Simulation summary

C12H7Br3O [P-1] by r2SCAN+rVV10 -> average electron effective mass 2.30 m_0
vacancy-ordered double perovskite PtRb2Cl6 [Fm-3m, cubic], +1% (001) biaxial strain, out-of-plane dimension fixed by MS-PBEl (remark: doubtful: the result may have an error that comes from the set-up or the analysis) -> average electron effective mass 0.81 m_0